Calculated properties

formula & space group & method & result \\
\hline
Cs3RbCd2F9 & P-3m1 & DFT (r2SCAN) & magnetization 0.039 T; spin polarisation at the Fermi level -100 % \\
CeLaSe4Tl2 & No. 10 & r2SCAN+rVV10 & magnetization 0.046 T \\
Au2Sr5Zn & No. 140 & DFT (r2SCAN) & magnetization 0.003 T; spin polarisation at the Fermi level -10 % \\
F6MgTa & No. 12 & DFT (r2SCAN) & magnetization 0.10 T \\